chalcopyrite GaInSb2
functional: r2SCAN + SOC
remark: The undoped crystal's own electrons and holes change the coefficient by 10 μV/K or more up to 10¹⁸ per cm³ at 300 K, up to 10¹⁹ at 600 K and up to 10¹⁹ at 900 K, and the second set's often at heavier doping and lower temperature too. Those values, of which some even have their sign reversed, hang on the gap, and on giving electrons and holes the same relaxation time. r2SCAN usually makes a gap too narrow. HSE06 gives these bands a gap of 0.39 eV
intrinsic Seebeck coefficient along the a axis at room temperature: -108 μV/K
intrinsic Seebeck coefficient along the a axis at 600 K: -91 μV/K
intrinsic Seebeck coefficient along the a axis at 900 K: -130 μV/K
Seebeck tensor component Scc at room temperature without doping: -108 μV/K
Seebeck tensor component Scc at 600 K without doping: -87 μV/K
Seebeck tensor component Scc at 900 K without doping: -109 μV/K

SmZn12 in I4/mmm
functional: DFT (r2SCAN)
per cent change in a-axis length for a unit-cell volume change of 1 per cent: 0.31
% change in c per 1% change in cell volume: 0.38

PbTh2N2 in I4/mmm
functional: DFT (r2SCAN)
avg. Bader charge (Pb): -1.07 e
avg. Bader charge (Th): 2.27 e
avg. Bader charge (N): -1.73 e

orthorhombic In4Pt2Y5 in Pbam, #55
functional: DFT (r2SCAN)
magnetization M: 0.00 μ_B/atom

a-Zr–Nb–La–O (16.4 at.% Zr, 9.8 at.% Nb, 6.6 at.% La and 67.2 at.% O)
functional: r2SCAN+rVV10
remark: a learned potential made the glass
harmonic specific heat at 500 K: 0.509 J/(g K)
harmonic specific heat at 600 K: 0.526 J/(g K)

monoclinic As4HfPd4TiZr in Pm, #6
functional: DFT (r2SCAN)
C11: 169 GPa
C12: 103 GPa
C13: 94.9 GPa
C22: 198 GPa
C23: 118 GPa
C33: 243 GPa

tetragonal FeLaNaO4 in I4mm, #107
functional: r2SCAN+U
magnetization M: 0.57 μ_B/atom

triclinic BaSiTe3 in P-1, #2
functional: r2SCAN+rVV10
C44: 11.4 GPa
C55: 13.8 GPa
C66: 12.6 GPa
C14: 0.3 GPa
C15: -6.8 GPa
C16: -3.4 GPa